First-principles data

compound, symmetry, case, functional, remark, net magnetic moment [μB/atom]
Sr2FeCuO4, C2/m, superlattice period 2 + 2, HISS, not the ground state, 0.38
CoNi4Al5, P3m1, "(0001) biaxial strain, ε = -1.2%", DFT (LDA), -, 0.09
BaTiAs2, R-3m, -, DFT-r2SCAN, -, 0.00
FeIr2Rh, I-4m2, -, DFT-PBEsol, -, 0.68
CoNiPt, I4mm, -, DFT-r2SCAN, -, 1.03
ScHfCoZn, P4mm, in the ferromagnetic phase, TASK, doubtful, 0.18
BeB2O4, I-4, -, DFT-r2SCAN, -, 0.00
CuMg4O5, P21/m, -, r2SCAN+U, -, 0.00
Ba3PbTe4, Pmmm, -, r2SCAN+rVV10, -, 0.00
IrVTe4, Cm, -, r2SCAN+rVV10, -, 0.00
In2GaO4, Fd-3m, -, DFT-r2SCAN, -, 0.00
VNi3P3, Pbca, -, r2SCAN+rVV10, the magnetic order is undecided, 0.00
SrEuAg2Te2F2, P4mm, -, DFT-r2SCAN, -, 0.88
Lu12MnTa3O28, C2, -, DFT-r2SCAN, the magnetic order is undecided, 0.05
BaPbMnS4, Fdd2, -, r2SCAN+rVV10, -, 0.00
KNaLiNiO2, I-4m2, -, PBEsol+SOC, -, 0.17